DFT results

formula	space group	functional	volume [A^3/atom]
monoclinic BiMg9In15Sn7N32	Cm	r2SCAN	14.7